First-principles data

Ba2MgSn (space group Fm-3m) was studied in r²SCAN, where its unscreened plasma energy of free electrons equals 1.94 eV, its lowest plasmon equals 9.39 eV, its sunlight absorbed by an opaque piece equals 45 %, its daylight through a 10 nm film equals 21 % and its mean interband ε2 from 800 to 2500 nm equals 22.